First-principles data

compound  space group  theory  plasma frequency [eV]  rms Fermi velocity [×10⁵ m/s]  resistivity times mean free path [×10⁻¹⁶ Ω m²]  lowest plasma frequency [eV]  highest plasma frequency [eV]  resistivity times mean free path along best axis [×10⁻¹⁶ Ω m²]
Ni3Sr  Pmmn  DFT-r2SCAN  3.67  3.80  16.5  1.45  4.62  10.5
Nb3Sn2Ti2  C2/m  DFT-r2SCAN  2.56  2.44  21.0  2.20  2.94  16.4
La2Cu3AuGe4  P-4m2  DFT-r2SCAN  3.95  5.81  19.5  3.52  4.15  17.2
HfVB4  P6/mmm  DFT-r2SCAN  5.82  6.18  9.19  5.01  6.19  8.25
Ta2InB  P63/mmc  DFT-r2SCAN  3.52  5.79  24.7  3.50  3.56  24.6
Fe2Pt3Rh3  Pmmm  DFT-r2SCAN  5.41  5.20  9.49  5.36  5.45  9.38
Al2MgSc  P4/mmm  DFT-r2SCAN  5.06  7.82  15.9  5.01  5.16  14.8
Ni2PdGa2  P4/mbm  DFT-r2SCAN  4.63  4.59  12.2  4.43  5.00  10.2